Simulation summary

Q: What does HSE06+BSE give for MgSnP2O8 (C2/m)?
A: The exciton binding energy (lowest direct state) is 0.848 eV and the index of refraction at 589 nm (excitons included) is 1.734.

Q: What does G0W0+BSE give for a nanosheet of GaCl3?
A: The exciton binding energy (lowest direct state) is 2.383 eV and the energy of the first bright exciton is 5.413 eV.

Q: What does HSE06+BSE give for AlSbO4 (P3121) (on the lattice of AlAsO4)?
A: The exciton binding energy (lowest direct state) is 1.147 eV, the energy of the first bright exciton is 3.665 eV and the index of refraction at 589 nm (excitons included) is 1.828.

Q: What does HSE06+BSE give for LaAlF6 (Fm-3m) (+2% uniaxial strain along [110]) (remark: doubtful)?
A: The exciton binding energy (lowest direct state) is 2.864 eV, the energy of the first bright exciton is 6.529 eV and the index of refraction at 589 nm (excitons included) is 1.417.

Task: estimate the HSE06+BSE result for LiNbO3-type ZnTiO3 (R3c).
Answer: exciton binding energy (lowest direct state) 0.475 eV, energy of the first bright exciton 4.213 eV and index of refraction at 589 nm (excitons included) 2.440

Q: What does HSE06+BSE give for KCN (Pmmn)?
A: The exciton binding energy (lowest direct state) is 3.401 eV, the energy of the first bright exciton is 3.794 eV and the index of refraction at 589 nm (excitons included) is 1.568.
Experimentally, KCN (cubic, Fm-3m) has a refractive index of 1.41 (at 589 nm).

Q: What does HSE06+BSE give for Cs2RbScF6 (Fm-3m)?
A: The exciton binding energy (lowest direct state) is 2.598 eV, the energy of the first bright exciton is 6.333 eV and the index of refraction at 589 nm (excitons included) is 1.548.

Q: What does HSE06+BSE give for delafossite LaCuO2 (remark: doubtful)?
A: The exciton binding energy (lowest direct state) is 0.698 eV, the energy of the first bright exciton is 3.226 eV and the index of refraction at 589 nm (excitons included) is 2.300.

Q: What does HSE06+BSE give for Rb2LiAsF6 (Fm-3m)?
A: The exciton binding energy (lowest direct state) is 1.562 eV, the energy of the first bright exciton is 4.705 eV and the index of refraction at 589 nm (excitons included) is 1.684.

Task: estimate the HSE06+BSE result for HfMo2O8 (P-3m1) (-3.6% biaxial strain in the (0001) plane).
Answer: exciton binding energy (lowest direct state) 1.351 eV, energy of the first bright exciton 3.638 eV and index of refraction at 589 nm (excitons included) 2.044

Task: estimate the G0W0+BSE result for Ba3V2O8 (R-3m).
Answer: exciton binding energy (lowest direct state) 1.958 eV, energy of the first bright exciton 4.557 eV and index of refraction at 589 nm (excitons included) 1.932

Q: What does HSE06+BSE give for CaSiF6 (R-3) (-2% uniaxial strain parallel to [0001])?
A: The exciton binding energy (lowest direct state) is 2.209 eV, the R(589 nm) is 2.951 %, the RI at 589 nm is 1.415, the RI at 193 nm is 1.579 and the optical constant k at λ = 193 nm is 0.000.